{"formula": "TlNbO4", "sg": "P2/c", "xc": "hybrid DFT (HSE06)", "computed smallest direct band-gap energy E_g,dir [eV]": 3.68, "bandgap calculated with spin–orbit coupling (SOC) [eV]": 3.56, "computed minimum direct band gap with spin-orbit coupling [eV]": 3.68}
{"formula": "SrScO(BO3)", "sg": "Pnma", "xc": "hybrid DFT (HSE06)", "computed smallest direct band-gap energy E_g,dir [eV]": 5.94, "bandgap calculated with spin–orbit coupling (SOC) [eV]": 5.94}
{"formula": "GeO", "sg": "Pbcm", "xc": "hybrid DFT (HSE06)", "computed smallest direct band-gap energy E_g,dir [eV]": 3.63, "bandgap calculated with spin–orbit coupling (SOC) [eV]": 3.08}
{"formula": "orthorhombic La3CoO6", "sg": "Cmc21", "xc": "hybrid DFT (HSE06)", "computed smallest direct band-gap energy E_g,dir [eV]": 3.32}
{"formula": "orthorhombic Ni2PdNpO8", "sg": "Cmmm", "xc": "hybrid DFT (HSE06)", "computed smallest direct band-gap energy E_g,dir [eV]": 0.86}
{"formula": "orthorhombic CaAl2Se4", "sg": "Cccm", "xc": "hybrid DFT (HSE06)", "computed smallest direct band-gap energy E_g,dir [eV]": 4.06, "bandgap calculated with spin–orbit coupling (SOC) [eV]": 3.85}
{"formula": "monoclinic K2PbNpCl8", "sg": "P2/m", "xc": "r2SCAN+rVV10", "computed smallest direct band-gap energy E_g,dir [eV]": 1.10, "bandgap calculated with spin–orbit coupling (SOC) [eV]": 1.00}
{"formula": "orthorhombic Ca3Ta2O8", "sg": "Cmce", "xc": "hybrid DFT (HSE06)", "computed smallest direct band-gap energy E_g,dir [eV]": 6.14, "bandgap calculated with spin–orbit coupling (SOC) [eV]": 6.13, "computed minimum direct band gap with spin-orbit coupling [eV]": 6.13}
{"formula": "CdSb2", "sg": "P41212", "xc": "hybrid DFT (HSE06)", "computed smallest direct band-gap energy E_g,dir [eV]": 1.20}
{"formula": "trigonal RbCaBiCl6", "sg": "P-31c", "xc": "hybrid DFT (HSE06)", "computed smallest direct band-gap energy E_g,dir [eV]": 5.33, "bandgap calculated with spin–orbit coupling (SOC) [eV]": 4.00, "computed minimum direct band gap with spin-orbit coupling [eV]": 4.00}
{"formula": "monoclinic CeAgCl5", "sg": "C2/c", "xc": "hybrid DFT (HSE06)", "computed smallest direct band-gap energy E_g,dir [eV]": 2.13, "bandgap calculated with spin–orbit coupling (SOC) [eV]": 1.95, "computed minimum direct band gap with spin-orbit coupling [eV]": 1.97}
{"formula": "tetragonal Li2Ce2As2O", "sg": "I4/mmm", "xc": "hybrid DFT (HSE06)", "computed smallest direct band-gap energy E_g,dir [eV]": 0.21}
{"formula": "orthorhombic Fe2Si3", "sg": "Pbcn", "xc": "hybrid DFT (HSE06)", "computed smallest direct band-gap energy E_g,dir [eV]": 1.29, "bandgap calculated with spin–orbit coupling (SOC) [eV]": 1.29}
{"formula": "cubic YBiF6", "sg": "Fm-3m", "xc": "hybrid DFT (HSE06)", "computed smallest direct band-gap energy E_g,dir [eV]": 6.93, "bandgap calculated with spin–orbit coupling (SOC) [eV]": 5.69, "computed minimum direct band gap with spin-orbit coupling [eV]": 5.69}
{"formula": "ZrRuPo", "sg": "F-43m", "xc": "hybrid DFT (HSE06)", "computed smallest direct band-gap energy E_g,dir [eV]": 0.49}
{"formula": "monoclinic ordered Rb1.5Li0.5ThS3", "sg": "C2/m", "xc": "hybrid DFT (HSE06)", "computed smallest direct band-gap energy E_g,dir [eV]": 3.82, "bandgap calculated with spin–orbit coupling (SOC) [eV]": 3.76, "computed minimum direct band gap with spin-orbit coupling [eV]": 3.78}